Simulation summary

L10 AuCu in P4/mmm, Co(Cu) center, 1 in every 16 substituted
functional: LDA
remark: doubtful: it includes the strain energy of another functional's geometry
substitution energy: 1.13 eV

Pb2AcAgS4 in Cmcm
functional: r2SCAN+rVV10
energy above hull: 55 meV/atom
cohesive energy: 4.31 eV/atom
density: 7.12 g/cm³
formation energy with spin-orbit coupling: -1.059 eV/atom

Lu2Cu3FeO6 in C2/m, temperature: 300, grain: 50
functional: Boltzmann equation in the hybrid HSE06
remark: without scattering by spins
mean lattice thermal conductivity at 300 K by the Boltzmann equation in HSE06: 12.95 W/(m K)
lattice thermal conductivity in its worst direction at 300 K by the Boltzmann equation in HSE06: 9.82 W/(m K)
ratio of the best direction's lattice thermal conductivity to the worst's at 300 K by the Boltzmann equation in HSE06: 1.92
mean lattice thermal conductivity in HSE06 at 300 K in grains of 50 nm: 4.1 W/(m K)

Sc3Sb2Se in Immm
functional: r2SCAN
net moment: 0.00 μB per atom

Co5Ru in Amm2
functional: r2SCAN
resistivity times mean free path along worst axis: 11.3 ×10⁻¹⁶ Ω m²
spin polarisation of current: 34 %

C5H11MnNO6 in Cc
functional: r2SCAN+U+rVV10 shifted to the HSE06 gap
refractive index at long wavelengths: 1.56
electronic permittivity: 2.43
refractive index at 589 nm: 1.57
birefringence at long wavelengths: 0.050
birefringence at 589 nm: 0.053
Abbe number: 56

C20H18F4N2NiO6 in P-1
functional: r2SCAN+rVV10 and HSE06
static permittivity: 3.3

BaNbSbO6 in P-31c, W on Nb's site
functional: r2SCAN with HSE06 band edges
unpaired electrons (charge +1): 0.00
unpaired electrons (charge 0): 1
unpaired electrons (charge -1): 0.00

CsBeF3 in P2_12_12_1
functional: PBEsol
lattice constant a: 4.778 Å
lattice constant b: 5.987 Å
lattice constant c: 12.93 Å
density: 3.572 g/cm³
mean distance to the nearest neighbour: 1.816 Å
shortest distance between two atoms: 1.520 Å

Na2PaIrO6 in C2/m
functional: HSE06
sizes of the largest moments within atomic spheres (Ir): 0.90 μB
sizes of the largest moments within atomic spheres (O): 0.14 μB

MoCr3N in Pm-3m
functional: r2SCAN
mean Bader charge (Mo): -0.19 e
mean Bader charge (Cr): 0.63 e
mean Bader charge (N): -1.69 e

IrSbSe in Pca21
functional: HSE06 + spin-orbit coupling
undoped conductivity over relaxation time (900 K): 0.00068 ×10¹⁸ per Ω m s